First-principles data

We ran SCAN+rVV10 on Cr5B3 [I4/mcm] and found that its unit cell volume (Z = 4) is 285.5 Å³ and its volume per atom is 8.921 Å³.

When In2CuSc [I4/mmm] is calculated with r2SCAN+rVV10, the unit cell volume (Z = 4) is 305.9 Å³ and the volume per atom is 19.12 Å³.

When CaMgNbN3 [C2] is calculated with optB88-vdW, the unit cell volume is 342.0 Å³ and the number of atoms in the cell is 24.

When Al3Ni8C [P422] is calculated with hybrid DFT (HSE06), the unit cell volume is 133.0 Å³, the number of atoms in the cell is 12 and the volume per atom is 11.08 Å³.